Simulation summary

compound  symmetry  theory  result
orthorhombic K2Nd(NO3)5·2H2O  Fdd2  r²SCAN  shear elastic modulus 10.0 GPa; modulus of elasticity in tension 26.1 GPa; Poisson's ratio 0.31; ρ 2.59 g cm⁻³; bulk modulus under hydrostatic loading 22.9 GPa; universal anisotropy index A^U 0.28
C10H8Br4Cu2S8  P21/c  r²SCAN+rVV10  shear elastic modulus 7.3 GPa; modulus of elasticity in tension 19.1 GPa; Poisson's ratio 0.30; ρ 2.76 g cm⁻³; bulk modulus under hydrostatic loading 14.4 GPa; universal anisotropy index A^U 2.4
cubic YRu2Zn20  Fd-3m  r²SCAN  shear elastic modulus 60 GPa; modulus of elasticity in tension 150 GPa
triclinic LaB2O4Cl  P-1  r²SCAN  shear elastic modulus 37 GPa; modulus of elasticity in tension 95 GPa
orthorhombic ScTaB3  Cmcm  r²SCAN  shear elastic modulus 223 GPa; modulus of elasticity in tension 511 GPa; Poisson's ratio 0.15; ρ 8.24 g cm⁻³; bulk modulus under hydrostatic loading 241 GPa; universal anisotropy index A^U 0.09
zinc blende GeSi  -  r²SCAN  shear elastic modulus 64 GPa; modulus of elasticity in tension 153 GPa
monoclinic Hf5O2  C2/c  r²SCAN  shear elastic modulus 96 GPa; modulus of elasticity in tension 242 GPa
hexagonal Nb2MnFe3  P6_3/mmc  r²SCAN  shear elastic modulus 91.0 GPa; modulus of elasticity in tension 230 GPa; Poisson's ratio 0.27; ρ 8.22 g cm⁻³; bulk modulus under hydrostatic loading 164 GPa; universal anisotropy index A^U 0.14